{"compound": "Al3Pd2Sc", "space_group": "P6/mmm, #191", "method": "DFT-r2SCAN", "remark": "metallic, and in good metals electrons carry most of the heat", "bulk/shear modulus ratio": 1.74, "v_l [km/s]": 6.32, "sound velocity v_T (shear mode) [km/s]": 3.60, "v_m [km/s]": 4.00, "Debye temperature T_D [K]": 467, "minimum lattice thermal conductivity [W m-1 K-1]": 1.2}